Simulation summary

Crystal  Symmetry  Functional  Remark  Result
NaK<sub>2</sub>TeSe<sub>2</sub>Cl  Amm2  r2SCAN+rVV10  -  mass per unit volume 3.34 g/cm^3; energy above the convex hull of competing phases 54 meV per atom; E<sub>coh</sub> per atom 3.00 eV per atom
a-Ge<sub>0.15</sub>As<sub>0.2</sub>Te<sub>0.2</sub>Se<sub>0.45</sub>  -  r2SCAN+rVV10  a learned potential made the glass  dens. 4.62 g/cm^3
a-Ga<sub>0.06</sub>Ge<sub>0.37</sub>As<sub>0.26</sub>S<sub>0.31</sub>  -  r2SCAN+rVV10  a learned potential made the glass  dens. 4.21 g/cm^3
Ti<sub>15</sub>MnS<sub>32</sub>  Cm  r2SCAN  -  mass per unit volume 3.17 g/cm^3; energy above the convex hull of competing phases 21 meV per atom; E<sub>coh</sub> per atom 4.93 eV per atom
Ti8Ta5N15  P-1  r2SCAN  -  mass per unit volume 8.57 g/cm^3; E<sub>coh</sub> per atom 6.97 eV per atom; D(E<sub>F</sub>) 0.24 per eV per atom
TaHfN<sub>3</sub>  Ibca  r2SCAN  -  mass per unit volume 11.00 g/cm^3; energy above the convex hull of competing phases -24 meV per atom; E<sub>coh</sub> per atom 7.31 eV per atom
Al<sub>7</sub>Sr<sub>2</sub>Ge  P4mm  r2SCAN  -  mass per unit volume 3.30 g/cm^3
Sn<sub>4</sub>Pt<sub>2</sub>Ni<sub>3</sub>  P3m1  r2SCAN  -  mass per unit volume 11.02 g/cm^3; energy above the convex hull of competing phases 39 meV per atom; E<sub>coh</sub> per atom 4.61 eV per atom; D(E<sub>F</sub>) 0.43 per eV per atom